Calculated properties

Q: What does PBE+D3(BJ) give for AsAl2BN4 [Cm]?
A: The unit-cell volume is 151.0 Å³ and the number of formula units Z is 2.